Computed values

SrRhGa4 (Cmcm) by DFT (r2SCAN) → interband ε2 (3 eV) 10, interband ε2 (5 eV) 5.3
BaSrSb2 (Cm) by r²SCAN+rVV10 → interband ε2 (3 eV) 11, interband ε2 (5 eV) 7.7
La2NiPd3Sn4 (P-4m2) by DFT (r2SCAN) → interband ε2 (0.5 eV) 58, interband ε2 (0.75 eV) 32, interband ε2 (1 eV) 20, interband ε2 (1.25 eV) 18, interband ε2 (1.5 eV) 17, interband ε2 (2 eV) 13
LaCu3Ga2 (P63/mmc) by DFT (r2SCAN) → interband ε2 (0.5 eV) 52, interband ε2 (0.75 eV) 50, interband ε2 (1 eV) 33, interband ε2 (1.25 eV) 19, interband ε2 (1.5 eV) 17, interband ε2 (2 eV) 18
HfNbRh6 (P4/mmm) by DFT (r2SCAN) → interband ε2 (0.5 eV) 34, interband ε2 (0.75 eV) 36, interband ε2 (1 eV) 48, interband ε2 (1.25 eV) 37, interband ε2 (1.5 eV) 38, interband ε2 (2 eV) 35
BaCuAlGe2 (I-4m2) by DFT (r2SCAN) → interband ε2 (0.5 eV) 27, interband ε2 (0.75 eV) 28, interband ε2 (1 eV) 21, interband ε2 (1.25 eV) 24, interband ε2 (1.5 eV) 23, interband ε2 (2 eV) 20
Y2IrAgAl4 (Amm2) by DFT (r2SCAN) → interband ε2 (3 eV) 13, interband ε2 (5 eV) 9.1
CdTlSb (Pnma) by r²SCAN+rVV10 → interband ε2 (0.5 eV) 0.79, interband ε2 (0.75 eV) 7.5, interband ε2 (1 eV) 20, interband ε2 (1.25 eV) 37, interband ε2 (1.5 eV) 33, interband ε2 (2 eV) 32